First-principles data

Crystal  Symmetry  Theory  Result
Ni$_{6}$Pd$_{2}$N  Fm$\bar{3}$m  DFT (r2SCAN)  mean Bader atomic volume of nickel 10.2 Å3; mean Bader atomic volume of palladium 15.4 Å3; mean Bader atomic volume of nitrogen 7.7 Å3
Sr$_{3}$Mg$_{2}$Zn$_{4}$  C2/m  DFT (r2SCAN)  mean Bader charge on strontium atoms 1.29 e; mean Bader charge on magnesium atoms 0.97 e; mean Bader charge on zinc atoms -1.45 e